With DFT (PBE), we obtain for Th3Co4Si4 (space group Immm, no. 71) a magnetic moment of 0.57 μB/formula unit.

With r²SCAN+rVV10, we obtain for CdGaSbSe (space group Pca21, no. 29) a magnetic moment of 0.00 μB/formula unit.

Calculations on Cd3Al2Ge3O12 (space group Ia-3d, no. 230) with DFT (r2SCAN) yield a magnetic moment of 0.00 μB/formula unit.

Calculations on ilmenite FeTiO3 (space group R-3) with BEEF-vdW yield a magnetic moment of 4.0 μB/formula unit.

Calculations on MoSi2-type Ti2Zn (space group I4/mmm, no. 139) with DFT (r2SCAN) yield a magnetic moment of 0.00 μB/formula unit.

With r²SCAN+U, we obtain for MnFeIn2O6 (space group R3m) (remark: the magnetic order is undecided) a magnetic moment of 0.33 μB/formula unit.

Calculations on HoErTaB6 (space group P6mm) with r²SCAN+rVV10 (remark: 4f moments left out) yield a magnetic moment of 0.00 μB/formula unit.

Calculations on RbGaO2 (space group Pbca, no. 61) with DFT (r2SCAN) yield a magnetic moment of 0.00 μB/formula unit.

Calculations on MnPd5 (space group Cmmm) with DFT (r2SCAN) yield a magnetic moment of 5.41 μB/formula unit.

With DFT (PBE), we obtain for MnInO3 (space group P63/mmc) a magnetic moment of 0.00 μB/formula unit.

Calculations on YNi2Ge2 (space group I4/mmm, no. 139) with r²SCAN+rVV10 yield a magnetic moment of 0.00 μB/formula unit.

Calculations on LiMnO2 (space group P21/c, no. 14) with DFT (PBEsol) yield a magnetic moment of 0.00 μB/formula unit.

Calculations on NiFe2TiO6 (space group R3, no. 146) with hybrid DFT (HSE06) yield a magnetic moment of 4.0 μB/formula unit.

Calculations on K4PuF10 (space group I4/m, no. 87) with DFT (r2SCAN) yield a magnetic moment of 0.71 μB/formula unit.

With DSH, we obtain for PbMnWO6 (space group P312, no. 149) (remark: another spin order may be lower) a magnetic moment of 3.00 μB/formula unit.

With DFT (r2SCAN), we obtain for Mg2Ni3P (space group R-3m, no. 166) a magnetic moment of 0.00 μB/formula unit.

With DFT (PBE), we obtain for KOsNBr4 (space group P4/nmm) a magnetic moment of 0.00 μB/formula unit.

With DFT (r2SCAN), we obtain for CuRuF7 (space group Imma, no. 74) a magnetic moment of 0.00 μB/formula unit.

With optPBE-vdW, we obtain for NpZn3 (space group Pm-3m, no. 221) (remark: not the ground state) a magnetic moment of 0.00 μB/formula unit.

With DFT (r2SCAN), we obtain for CsCl-type HfPt a magnetic moment of 0.00 μB/formula unit.

With DFT (r2SCAN), we obtain for LiPrSn (space group F-43m, no. 216) (remark: 4f moments left out) a magnetic moment of 0.00 μB/formula unit.

With DFT (r2SCAN), we obtain for Hf5Sn2 (space group C2/m, no. 12) a magnetic moment of 0.00 μB/formula unit.

Calculations on Li3B2 (space group R-3m) with r²SCAN+rVV10 yield a magnetic moment of 0.00 μB/formula unit.

Calculations on AgAuInGaTe3Se (space group P1, no. 1) with DFT (r2SCAN) yield a magnetic moment of 0.00 μB/formula unit.